Computed values

Compound & Space group & Method & Result \\
\hline
CoIr2Y8 & C2/m & DFT (r2SCAN) & ΔE_hull 90 meV per atom; cohesive energy E_c 5.09 eV atom⁻¹; total DOS at the Fermi energy 0.87 per eV per atom; γ_bare 22.4 mJ/(mol K²); volumetric mass density 6.15 g/cm³; energy of formation including the spin-orbit interaction -0.359 eV atom⁻¹ \\
Ba5PdRh & C2/c & DFT (r2SCAN) & ΔE_hull 92 meV per atom; cohesive energy E_c 3.05 eV atom⁻¹; total DOS at the Fermi energy 0.68 per eV per atom; γ_bare 11.27 mJ/(mol K²); volumetric mass density 4.50 g/cm³ \\